Simulation summary

compound & functional & remark & Kubo–Greenwood electrical resistivity at 300 K [uOhm cm] \\
\hline
amorphous zirconium-tungsten-copper-silicon (65 at.% Zr, 14 at.% W, 12 at.% Cu and 9 at.% Si) & r2SCAN & a learned potential made the glass & 172 \\
amorphous ZrCu & r2SCAN & a learned potential made the glass & 169 \\